PBEsol+D3(BJ)+SOC run on rhombohedral YLiSSe (R3m) finished: unit cell volume (hexagonal axes, 12 atoms) = 238.3 Å³
MACE-MPA-0 (machine-learned potential) run on tetragonal Ga2Ir2La (I4/mmm) finished: volume of the unit cell (10 atoms) = 192.3 Å³
r²SCAN run on Hf2Ta2C3 (R-3m) finished: unit cell volume (hexagonal axes, 21 atoms) = 274.1 Å³
rev-vdW-DF2 run on orthorhombic InBN2 (Pmm2) finished: conventional cell volume = 100.3 Å³, number of atoms in the cell = 8, volume per atom = 12.54 Å³